Calculated properties

HSE06 gives a vacancy–silicon defect pair (VY–SiY) in C-type O₃Y₂ (remark: the host may rearrange around Si_Y–v_Y(-4); Si_Y–v_Y(-4) may not be converged; shallow levels aren't counted) a minimum stable charge of -4 e. HSE06 predicts that a carbon–silicon defect pair (Cᵢ–Si_C) in 4H-CSi (remark: shallow levels aren't counted) has a minimum stable charge of 0 e. HSE06 predicts that Mg on Hf's site next to Sc on Hf's site in HfZrO4 in Pc (an ordered alloy) (remark: shallow levels aren't counted) has a minimum stable charge of -3 e. HSE06 predicts that a molybdenum–hafnium defect pair (MoIn–HfIn) in cubic In₂O₃ (remark: shallow levels aren't counted) has a minimum stable charge of 2 e.